Compound & Symmetry & Theory & Remark & Formation energy from the elements [eV atom⁻¹] & experiment \\
\hline
cubic calcium hexafluorozirconate & - & r2SCAN & - & -4.11 & - \\
chalcopyrite CdSnP2 & I-42d & SCAN & - & -0.14 & formation enthalpy = -89.8 kJ/mol \\
MgAg$_{6}$Al & P$\bar{6}$m2 & LDA & doubtful: it includes the strain energy of another functional's geometry & -0.13 & - \\
3R-silver chromite & - & r2SCAN & - & -1.67 & - \\